* Sr2ZrNbO6 [Fm-3m]: r²SCAN absorptive part of the interband relative permittivity at 3 eV 0.34, absorptive part of the interband relative permittivity at 5 eV 1.7
* Nb2Ru5B2Sb [P4/mbm]: r²SCAN absorptive part of the interband relative permittivity at 3 eV 25, absorptive part of the interband relative permittivity at 5 eV 14
* Zr2Au3Ga [Fmmm]: r²SCAN absorptive part of the interband relative permittivity at 0.5 eV 53, absorptive part of the interband relative permittivity at 0.75 eV 32, absorptive part of the interband relative permittivity at 1 eV 27, absorptive part of the interband relative permittivity at 1.25 eV 24, absorptive part of the interband relative permittivity at 1.5 eV 24, absorptive part of the interband relative permittivity at 2 eV 23
* GaAuCa$_4$ [C2/c, no. 15]: r²SCAN absorptive part of the interband relative permittivity at 0.5 eV 55, absorptive part of the interband relative permittivity at 0.75 eV 51, absorptive part of the interband relative permittivity at 1 eV 34, absorptive part of the interband relative permittivity at 1.25 eV 21, absorptive part of the interband relative permittivity at 1.5 eV 14, absorptive part of the interband relative permittivity at 2 eV 7.8